{"compound": "TcO3Cl", "space_group": "P21/c", "method": "hybrid DFT (HSE06)", "calculated Eg^dir [eV]": 4.40, "calculated band gap with SOC [eV]": 4.35}
{"compound": "MgHF3", "space_group": "P21/m", "method": "hybrid DFT (HSE06)", "calculated Eg^dir [eV]": 9.57, "calculated band gap with SOC [eV]": 9.57}
{"compound": "Mg2CoH4", "space_group": "Cmcm", "method": "hybrid DFT (HSE06)", "calculated Eg^dir [eV]": 1.59}
{"compound": "rubidium potassium ruthenium oxide (Rb2K2RuO4)", "space_group": "C2/m", "method": "DFT (r2SCAN)", "calculated Eg^dir [eV]": 0.79}
{"compound": "LiIrPbH6", "space_group": "F-43m", "method": "DFT (r2SCAN)", "calculated Eg^dir [eV]": 2.19, "calculated band gap with SOC [eV]": 2.15}
{"compound": "Sr3P2S8", "space_group": "P-3m1", "method": "DFT (r2SCAN)", "calculated Eg^dir [eV]": 2.03}
{"compound": "BaSi4O9", "space_group": "P-6c2", "method": "hybrid DFT (HSE06)", "calculated Eg^dir [eV]": 6.45}
{"compound": "europium dysprosium sulfide (EuDy2S4)", "space_group": "Pnma", "method": "hybrid DFT (HSE06)", "remark": "4f levels left out", "calculated Eg^dir [eV]": 1.64}